Computed values

r2SCAN gives HfTiSi [Ima2] an electron-phonon resistivity at 300 K of 25.8 uOhm cm.
r2SCAN gives La3FeAlS7 [No. 173] an rms vibrational amplitude of lanthanum along a single axis at T = 298 K of 0.097 Å, an rms vibrational amplitude of iron along a single axis at T = 298 K of 0.108 Å, an rms vibrational amplitude of aluminum along a single axis at T = 298 K of 0.093 Å and an rms vibrational amplitude of sulfur along a single axis at T = 298 K of 0.098 Å.
r2SCAN predicts that Sc6O5 [No. 12] has a theoretical energy gap of 0.00 eV.
r2SCAN predicts that AgZrNO [No. 123] (under an applied pressure of 5 GPa) has an electronic density of states near the Fermi level (within about 0.2 eV) of 0.221 states/eV per atom and an average v_F of 6.304 10⁵ m/s.
AM05 gives CoCu7 [No. 225] (remark: not the ground state) a magnetization M of 0.12 μ_B/atom.
G0W0@r2SCAN gives alpha-alumina (start: r²SCAN) a minimum direct gap from r²SCAN-based G₀W₀ of 9.64 eV and a ΔE_g (direct minus fundamental, G0W0 from r²SCAN) of 0.00 eV. Experiment gives it a band gap of 8.8 eV (α (sapphire)).
HSE06 predicts that a lithium interstitial defect in platinum disulfide (PtS2) [No. 166] has a (+1/0) CTL above the VBM of 1.46 eV and a (+1/0) CTL below the CBM of 0.30 eV.
r2SCAN gives Y2Ir2Zn [C2/c] an elastic modulus c44 of 41.7 GPa, an elastic modulus c55 of 44.6 GPa, an elastic modulus c66 of 45.7 GPa, an elastic modulus c15 of -24.5 GPa, an elastic modulus c25 of 12.7 GPa and an elastic modulus c35 of 6.2 GPa.
r2SCAN+rVV10 gives Ca2PtSb2 [C2/m] an average QTAIM charge of Ca of 1.39 e, an average QTAIM charge of Pt of -1.37 e and an average QTAIM charge of Sb of -0.70 e.
r2SCAN predicts that La2O2(CN2) [P63/mmc] has an enthalpy of formation of -2.33 eV/atom.
r2SCAN predicts that YMgZn5 [No. 62] has a Drude plasma frequency of 3.52 eV, a root-mean-square Fermi velocity of 4.88 ×10⁵ m/s, a product of electrical resistivity ρ and carrier mean free path λ of 20.8 ×10⁻¹⁶ Ω m², a minimum plasma frequency of 3.24 eV, a ħω_p (max) of 3.88 eV and a resistivity–mean free path product along the best axis of 17.8 ×10⁻¹⁶ Ω m².
r2SCAN + spin-orbit coupling gives CaLa2Se4 [No. 10] a valence-band spin-splitting energy of 0.00 meV, a k-linear spin-splitting coefficient of the valence band of 0.00 eV Å, a CB spin splitting of 0.00 meV and a conduction-band spin-splitting coefficient α of 0.00 eV Å.
PBEsol predicts that Mg2CdZn3Te6 [No. 156] has a hole effective mass (harmonic mean over directions) of 0.308 m0, a G_H of 15.80 GPa, an E_Hill of 42.19 GPa, a C11 of 64.70 GPa and a C12 of 32.40 GPa.
HSE06 gives CdZnSi2As4 [I-4] a theoretical energy gap of 1.70 eV.
HSE06 gives Ba2Zn3Si [P-6m2] an electronic density of states near the Fermi level (within about 0.2 eV) of 0.448 states/eV per atom.
r2SCAN+rVV10 predicts that a-Y-Hf-Zr-O (cation ratio Y:Hf:Zr = 37:33:30) (remark: a learned potential made the glass) has a harmonic phonon specific heat at 100 K of 0.152 J g⁻¹ K⁻¹, a harmonic phonon specific heat at 150 K of 0.232 J g⁻¹ K⁻¹, a harmonic phonon specific heat at 200 K of 0.293 J g⁻¹ K⁻¹, a harmonic phonon specific heat at 250 K of 0.337 J g⁻¹ K⁻¹, a harmonic phonon specific heat at 300 K of 0.368 J g⁻¹ K⁻¹ and a harmonic phonon specific heat at 400 K of 0.407 J g⁻¹ K⁻¹.